Calculated properties

At the r²SCAN+D3(BJ) level, ZrPtSTeSe<sub>2</sub> in Cm shows a mean interatomic distance between selenium and its 3 nearest neighbouring atoms of 2.631 angstrom and a mean interatomic distance between tellurium and its 3 nearest neighbouring atoms of 2.843 angstrom.